DFT results

| Compound | Space group | System | Theory | Result |
|---|---|---|---|---|
| Mg0.246Ca0.754O | Fm-3m, No. 225 | random alloy | DFT-HSE06 | theoretical SOC-corrected band gap 5.67 eV; theoretical smallest direct gap 5.86 eV; theoretical Eg bowing factor 5.39 eV |
| Be16OSe8S7 | I-42m, No. 121 | - | r²SCANh | theoretical SOC-corrected band gap 3.32 eV; density 3.49 g/cm3; energy relative to competing phases 80 meV per atom |